Calculated properties

| Compound | Space group | Functional | Result |
|---|---|---|---|
| Cr2P4O13 | P2_1/c | r2SCAN+U shifted to the HSE06 gap | zero-frequency electronic refractive index 1.68; electronic part of the relative permittivity (εel) 2.83; real part of the complex refractive index at 589 nm 1.70; birefringence in the long-wavelength limit 0.034; double refraction for 589 nm light 0.038; Abbe value 51 |
| LiIn(CO3)2 | R-3 | r2SCAN shifted to the HSE06 gap | zero-frequency electronic refractive index 1.72; electronic part of the relative permittivity (εel) 2.95; real part of the complex refractive index at 589 nm 1.74; birefringence in the long-wavelength limit 0.210; double refraction for 589 nm light 0.221; Abbe value 55 |
| beta-NaTiP2O7 | - | r2SCAN+U shifted to the HSE06 gap | zero-frequency electronic refractive index 1.66; electronic part of the relative permittivity (εel) 2.75; real part of the complex refractive index at 589 nm 1.68; birefringence in the long-wavelength limit 0.028; double refraction for 589 nm light 0.030; Abbe value 45 |
| GdCmV2O8 | I-4m2 | r2SCAN shifted to the HSE06 gap | zero-frequency electronic refractive index 2.05; electronic part of the relative permittivity (εel) 4.19; real part of the complex refractive index at 589 nm 2.10; birefringence in the long-wavelength limit 0.147; double refraction for 589 nm light 0.158; Abbe value 29 |
| Ba2Fe2P2N | C2/m | r2SCAN shifted to the HSE06 gap | zero-frequency electronic refractive index 3.46; electronic part of the relative permittivity (εel) 12.0; real part of the complex refractive index at 589 nm 3.80; birefringence in the long-wavelength limit 0.551; double refraction for 589 nm light 1.242; threshold energy for direct absorption of 1 per micrometer 1.32 eV |
| Y2OBr3 | C2/m | r2SCAN+rVV10 shifted to the HSE06 gap | zero-frequency electronic refractive index 2.32; electronic part of the relative permittivity (εel) 5.38; real part of the complex refractive index at 589 nm 2.17; birefringence in the long-wavelength limit 0.173; double refraction for 589 nm light 1.383; threshold energy for direct absorption of 1 per micrometer 1.55 eV |
| PbSnF6 | R-3 | r2SCAN shifted to the HSE06 gap | zero-frequency electronic refractive index 1.55; electronic part of the relative permittivity (εel) 2.40; real part of the complex refractive index at 589 nm 1.57; birefringence in the long-wavelength limit 0.013; double refraction for 589 nm light 0.013; Abbe value 45 |
| Rb3Tb2DyTe6 | C2/m | r2SCAN+rVV10 shifted to the HSE06 gap | zero-frequency electronic refractive index 2.47; electronic part of the relative permittivity (εel) 6.10; real part of the complex refractive index at 589 nm 2.76; birefringence in the long-wavelength limit 0.153; double refraction for 589 nm light 0.274; threshold energy for direct absorption of 1 per micrometer 2.88 eV |
| Ba2LuAuO6 | Fm-3m | r2SCAN shifted to the HSE06 gap | zero-frequency electronic refractive index 2.33; electronic part of the relative permittivity (εel) 5.42; real part of the complex refractive index at 589 nm 2.47; Abbe value 11; threshold energy for direct absorption of 1 per micrometer 3.29 eV; calculated absorption threshold measured from the band-gap energy 0.16 eV |
| KAg3Te2 | C2/m | r2SCAN+rVV10 shifted to the HSE06 gap | zero-frequency electronic refractive index 2.93; electronic part of the relative permittivity (εel) 8.59; real part of the complex refractive index at 589 nm 3.23; birefringence in the long-wavelength limit 0.273; double refraction for 589 nm light 0.544; threshold energy for direct absorption of 1 per micrometer 1.21 eV |
| C20H18CdN2O10 | P-1 | r2SCAN+rVV10 shifted to the HSE06 gap | zero-frequency electronic refractive index 1.77; electronic part of the relative permittivity (εel) 3.14; real part of the complex refractive index at 589 nm 1.82; birefringence in the long-wavelength limit 0.259; double refraction for 589 nm light 0.283; Abbe value 20 |
| Cs2BaNp2O7 | I4/mmm | r2SCAN shifted to the HSE06 gap | zero-frequency electronic refractive index 1.94; electronic part of the relative permittivity (εel) 3.78; real part of the complex refractive index at 589 nm 1.99; birefringence in the long-wavelength limit 0.055; double refraction for 589 nm light 0.051; Abbe value 28 |